According to r²SCAN, Y2PtAuIn4 in Amm2, orthorhombic has a resistivity times mean free path along worst axis of 35.6 ×10⁻¹⁶ Ω m².

According to r²SCAN, TlSe-type In0.5Ga0.5Se in I4/mcm, tetragonal (ISPIN = 1) has a density of 5.51 g/cm³, a cohesive energy of 3.21 eV/atom and a states at Fermi level of 0.072 per eV per atom.